DFT results

| Compound | Space group | Functional | Result |
|---|---|---|---|
| RuNiCu | P3m1 | r2SCAN meta-GGA | cell volume (3 atoms) 36.10 Å³ |
| LaInO3 (lanthanum indate) | P21/m, no. 11 | DFT-LDA | cell volume 155.5 Å³; number of atoms in the cell 10 |
| CaGaAlTe4 | I222, no. 23 | DFT (PBE) | cell volume 447.6 Å³; number of atoms in the cell 14 |
| Ca2Cu5Ga4 | Fmmm, no. 69 | r2SCAN meta-GGA | cell volume (44 atoms) 751.1 Å³ |
| KMo4C14S8 | P3, no. 143 | r2SCAN meta-GGA | cell volume 438.8 Å³; number of atoms in the cell 27 |
| LiPaS3 | C2/m, no. 12 | r2SCAN+rVV10 | cell volume 484.4 Å³; number of formula units Z 4; volume per atom 24.22 Å³ |
| Tl2MnBr4Cl2 | I4/mmm, no. 139 | DFT (PBEsol) | cell volume (Z = 2) 482.9 Å³ |
| GeNb3Te6 | Pnma | r2SCAN+D4 | cell volume 1078 Å³; number of formula units Z 4 |
| SrMoO4 | P4/nbm | r2SCAN+rVV10 | cell volume (12 atoms) 171.2 Å³; volume per atom 14.27 Å³ |
| MgCd2Hg2Te5 | R3m, no. 160 | DFT (PBEsol) | cell volume (hexagonal axes) 1024 Å³; number of formula units Z 3 |
| CuAgAl2Te4 | P1, no. 1 | DFT (PBEsol) | cell volume (Z = 2) 456.8 Å³ |
| FrLi2As | Pmmn, no. 59 | HSE06 hybrid DFT | cell volume 220.9 Å³; number of formula units Z 2 |
| Ti4S3O3 | C2, no. 5 | PET-OMat-S (machine-learned potential) | cell volume 291.3 Å³; number of atoms in the cell 20 |
| CrFeO3 | R3c | PET-OMat-S (machine-learned potential) | cell volume (hexagonal axes, 30 atoms) 312.7 Å³ |
| Cr2AsO6 | P42/mnm | DFT (PBE) | cell volume (Z = 2) 174.2 Å³ |
| ferroelectric LN | R3c, no. 161 | DFT (PBE) | cell volume (hexagonal axes) 326.1 Å³; number of formula units Z 6 |